Computed values

According to learned potential, on a structure that it relaxed and DFT didn't, the (10-10) facet of Ti2SiN in P63/mmc, #194 has a CO adsorption energy from a machine learning potential (structure relaxed with that potential, not DFT) of -0.85 eV.